Simulation summary

We ran r²SCAN+rVV10 and r²SCAN on W3MoSe6S2 [P3m1] and found that its mean energy of the longitudinal polar phonons is 35 meV.

We ran r²SCAN+rVV10 and r²SCAN on Ca4Sb2Te [I-42d] and found that its mean energy of the longitudinal polar phonons is 25 meV.